Simulation summary

SnCuYS₃ [Pnma] / r2SCAN meta-GGA / energy above the convex hull: 58 meV atom⁻¹ / crystal binding energy relative to isolated atoms: 4.53 eV atom⁻¹ / density: 4.92 g/cm^3 / formation energy E_f calculated with spin–orbit coupling (SOC): -1.173 eV atom⁻¹
RbKBr2 [P4/mmm] / r²SCAN+rVV10 / energy above the convex hull: 11 meV atom⁻¹ / crystal binding energy relative to isolated atoms: 3.15 eV atom⁻¹ / density: 3.13 g/cm^3
KAuN₄O₁₂ [P2₁/c] / r2SCAN meta-GGA / energy above the convex hull: 0.0 meV atom⁻¹ / crystal binding energy relative to isolated atoms: 3.66 eV atom⁻¹ / density: 3.08 g/cm^3 / formation energy E_f calculated with spin–orbit coupling (SOC): -0.470 eV atom⁻¹; vs experiment: density 3.11 g/cm³ (X-ray density, X-ray diffraction)
GaRhFeZr [F4̄3m] / r2SCAN meta-GGA / energy above the convex hull: 162 meV atom⁻¹ / crystal binding energy relative to isolated atoms: 5.17 eV atom⁻¹ / density: 8.77 g/cm^3
Ti₃VSb₂P₆O₂₄ [R3] / r²SCAN+U / energy above the convex hull: 83 meV atom⁻¹ / density: 3.47 g/cm^3 / formation energy E_f calculated with spin–orbit coupling (SOC): -2.509 eV atom⁻¹
TbPmLi₂Te₄ [P2/m] / r²SCAN+rVV10 (remark: 4f levels left out) / energy above the convex hull: 0.0 meV atom⁻¹ / density: 5.91 g/cm^3 / formation energy E_f calculated with spin–orbit coupling (SOC): -1.515 eV atom⁻¹
TbNaFr₂I₆ [Fm3̄m] / r²SCAN+rVV10 (remark: 4f levels left out) / energy above the convex hull: 4 meV atom⁻¹ / density: 5.15 g/cm^3 / formation energy E_f calculated with spin–orbit coupling (SOC): -1.652 eV atom⁻¹
HfSc₂Li₂S₆ [C2/m] / r2SCAN meta-GGA / energy above the convex hull: 8 meV atom⁻¹ / crystal binding energy relative to isolated atoms: 5.17 eV atom⁻¹ / density: 3.65 g/cm^3 / formation energy E_f calculated with spin–orbit coupling (SOC): -1.960 eV atom⁻¹
PbN₃Cl [P2₁/m] / r2SCAN meta-GGA / energy above the convex hull: 293 meV atom⁻¹ / crystal binding energy relative to isolated atoms: 3.83 eV atom⁻¹ / density: 5.51 g/cm^3 / formation energy E_f calculated with spin–orbit coupling (SOC): -0.068 eV atom⁻¹
AcTeBr [Pnma] / r²SCAN+rVV10 / energy above the convex hull: 0.0 meV atom⁻¹ / crystal binding energy relative to isolated atoms: 4.78 eV atom⁻¹ / density: 7.33 g/cm^3 / formation energy E_f calculated with spin–orbit coupling (SOC): -2.156 eV atom⁻¹
C₆H₁₆F₂N₂O₆SU [P1̄] / r²SCAN+rVV10 / energy above the convex hull: 84 meV atom⁻¹ / crystal binding energy relative to isolated atoms: 4.52 eV atom⁻¹ / density: 2.82 g/cm^3 / formation energy E_f calculated with spin–orbit coupling (SOC): -0.962 eV atom⁻¹
FeLi₇O₅F [P1] / r²SCAN+U / energy above the convex hull: 68 meV atom⁻¹ / density: 2.46 g/cm^3
Na₂VSiO₇C [P2₁/m] / r²SCAN+U / energy above the convex hull: 46 meV atom⁻¹ / density: 2.69 g/cm^3
Bi₃Mg₂Ba₂ [C2/m] / r²SCAN+rVV10 / energy above the convex hull: 3 meV atom⁻¹ / crystal binding energy relative to isolated atoms: 3.13 eV atom⁻¹ / density: 6.30 g/cm^3 / formation energy E_f calculated with spin–orbit coupling (SOC): -0.863 eV atom⁻¹
HgBiF₅ [C2/c] / r2SCAN meta-GGA / energy above the convex hull: 75 meV atom⁻¹ / crystal binding energy relative to isolated atoms: 3.13 eV atom⁻¹ / density: 8.11 g/cm^3 / formation energy E_f calculated with spin–orbit coupling (SOC): -2.017 eV atom⁻¹
FePbTl₂Br₆ [P1̄] / r²SCAN+U+rVV10 / energy above the convex hull: 58 meV atom⁻¹ / density: 5.95 g/cm^3 / formation energy E_f calculated with spin–orbit coupling (SOC): -0.846 eV atom⁻¹
ordered Rb₀.₂₅K₀.₇₅H [Pm3̄m] / r2SCAN meta-GGA / energy above the convex hull: 7 meV atom⁻¹ / crystal binding energy relative to isolated atoms: 1.86 eV atom⁻¹ / density: 1.80 g/cm^3
ordered Na₁.₅Li₁.₅VF₆ [R3̄c] / r²SCAN+U / energy above the convex hull: 0.0 meV atom⁻¹ / density: 2.98 g/cm^3; vs experiment: Na1.5Li1.5VF6 (garnet, Ia-3d): density 2.93 g/cm³ (powder, experimental density, not X-ray)
Ge₂O₇S [Pmn2₁] / r²SCAN+rVV10 / energy above the convex hull: 106 meV atom⁻¹ / crystal binding energy relative to isolated atoms: 4.66 eV atom⁻¹ / density: 3.42 g/cm^3
Pu₂H₄Se [R3̄m] / r2SCAN meta-GGA / energy above the convex hull: 0.0 meV atom⁻¹ / crystal binding energy relative to isolated atoms: 3.58 eV atom⁻¹ / density: 10.05 g/cm^3 / formation energy E_f calculated with spin–orbit coupling (SOC): -0.943 eV atom⁻¹
MoO₅S [P1̄] / r²SCAN+U / energy above the convex hull: 0.0 meV atom⁻¹ / density: 3.93 g/cm^3
RhFeBaO₆ [P312] / r²SCAN+U / energy above the convex hull: 84 meV atom⁻¹ / density: 5.11 g/cm^3
BaNi(PO4)2 [C2/m] / r²SCAN+U / energy above the convex hull: 127 meV atom⁻¹ / density: 4.22 g/cm^3
AlMg₂AgSe₄ [I4̄2m] / r²SCAN+rVV10 / energy above the convex hull: 10 meV atom⁻¹ / crystal binding energy relative to isolated atoms: 3.75 eV atom⁻¹ / density: 4.12 g/cm^3